Calculated properties

MACE-MPA-0+D3(BJ) (machine-learned potential) run on S4TiZr [P-3m1] finished: volume of the conventional unit cell = 123.9 Å³, number of formula units Z = 1
DFT-PBEsol run on BeCd2SeTe2 [Imm2] finished: cell volume V = 330.6 Å³, number of formula units Z = 2
DFT-r2SCAN run on N2RuZr [R-3m] finished: unit cell volume (hexagonal axes) = 127.7 Å³, number of atoms in the cell = 12
LAK run on Ga2IrRu [P4/mmm] finished: unit cell volume = 56.23 Å³, number of atoms in the cell = 4
DFT (LDA) run on AsIn2N [P3m1] finished: unit-cell volume (4 atoms) = 84.17 Å³
PW91 run on BN [F-43m] finished: cell volume (8 atoms) = 47.59 Å³
DFT-PBEsol run on AlCoNiTa [P4mm] finished: volume of the unit cell = 50.38 Å³, number of atoms in the cell = 4, volume per atom = 12.59 Å³
rVV10 run on C10H34N4Na2O22P4 [P-1] (remark: doubtful: the cell isn't fully relaxed) finished: cell volume = 675.6 Å³, number of formula units Z = 1
DFT-r2SCAN run on Ge2Ru [P4/mmm] finished: unit-cell volume = 48.33 Å³, number of formula units Z = 1, volume per atom = 16.11 Å³
r2SCAN+rVV10 run on Er2SSe2 [Immm] finished: unit-cell volume = 264.6 Å³, number of atoms in the cell = 10, volume per atom = 26.46 Å³
EAM (force field) run on NiTa2 [Fm-3m] finished: unit cell volume = 199.9 Å³, number of atoms in the cell = 12
r2SCAN+rVV10 run on CuGd2O4 [I4/mmm] finished: unit cell volume = 176.5 Å³, number of formula units Z = 2